Computed values

At the r2SCAN+rVV10 level, a-As₁₂Se₃₈Te₅₀ (remark: a learned potential made the glass; this method failed its lab check; its conductivities tend to be low) shows a Allen-Feldman thermal conductivity at 300 K of 0.136 W/(m K) and a thermal diffusivity at 300 K of 0.112 mm²/s.